r2SCAN predicts that triclinic F2FeO3Ru (space group P-1, triclinic) has a unit cell volume (Z = 2) of 153.4 Å³.
r2SCAN predicts that tetragonal SeTeZn2 (space group P-4m2, tetragonal) has a unit cell volume (4 atoms) of 102.3 Å³ and a volume per atom of 25.58 Å³.
r2SCAN gives hexagonal Co2P (space group P-6, hexagonal) a unit cell volume (Z = 3) of 95.49 Å³ and a volume per atom of 10.61 Å³.
PBE predicts that PbSi3C3Sn (space group Pm) has a unit cell volume of 260.7 Å³, a number of atoms in the cell of 16 and a volume per atom of 16.29 Å³.
r2SCAN gives monoclinic F3KOTe (space group P2_1, monoclinic) a unit cell volume (12 atoms) of 230.3 Å³ and a volume per atom of 19.19 Å³.
PBE predicts that tetragonal Ge2Si (space group I4_1/amd, tetragonal) has a unit cell volume of 272.8 Å³ and a number of formula units Z of 4.
PET-OMAD-S (machine-learned potential) gives rhombohedral BeLiP (space group R-3m, rhombohedral) a unit cell volume (hexagonal axes, 18 atoms) of 236.3 Å³.
PBEsol gives ZrNbTa2Si2 (space group P4mm) a unit cell volume (Z = 1) of 102.3 Å³ and a volume per atom of 17.05 Å³.
HSE06 predicts that tetragonal Al2In2NSb3 (space group P-4m2, tetragonal) has a unit cell volume (8 atoms) of 210.9 Å³.
SevenNet-0+D3(BJ) (machine-learned potential) gives orthorhombic F6NO2P (space group Cmmm, orthorhombic) a unit cell volume (Z = 2) of 249.8 Å³.
r2SCAN-L gives cubic C4Ti3V (space group Pm-3m, cubic) a unit cell volume (Z = 1) of 78.71 Å³.
HSEsol predicts that tetragonal CaCdSe2 (space group P4/nmm, tetragonal) has a unit cell volume of 190.3 Å³ and a number of formula units Z of 2.